Computed values

| compound | symmetry | method | remark | result |
|---|---|---|---|---|
| Y2Sc2CSn2 | I4/mmm | PET-OMAD-S (machine-learned potential) | - | minimum optical phonon frequency ω_min at the Γ point (imaginary modes negative) 84.91 cm^-1 |
| Tl(0001) in contact with YPO4(100) | - | r²SCAN+rVV10 | this method failed a lab check: a work of adhesion's change between two substrates | ideal work of separation (W_sep) 0.49 J/m2; work of adhesion (capped at twice the metal surface energy) 0.49 J/m2; contact angle 88 degrees |